First-principles data

At the r2SCAN with HSE06 band edges level, Be_B in monoclinic Cu2B2SeS3 (No. 5) (under the most favorable growth conditions for the defect) shows a defect formation enthalpy with the Fermi energy at midgap of -0.34 eV.